Yb2Cr2C3 in C2/m; DFT (r2SCAN); states at the Fermi level per eV per atom of its element (Yb 5d): 0.24; states at the Fermi level per eV per atom of its element (Yb 4f): 0.55; states at the Fermi level per eV per atom of its element (Cr 3d): 0.82; states at the Fermi level per eV per atom of its element (C 2p): 0.080
La3Fe2C6 in P2_1/m; DFT (r2SCAN); states at the Fermi level per eV per atom of its element (La 5d): 0.19; states at the Fermi level per eV per atom of its element (La 4f): 0.067; states at the Fermi level per eV per atom of its element (Fe 3d): 0.79; states at the Fermi level per eV per atom of its element (C 2p): 0.077